First-principles data

Calculations on the (100) surface of Rh3Al (I4/mmm) (5.7 Å film) with PBEsol yield a work function of 4.98 eV.

With r²SCAN, we obtain for the (100) surface of Sc2ZrZnN (P4/mmm) (ending in ScZrN over ScZn) a work function of 3.35 eV.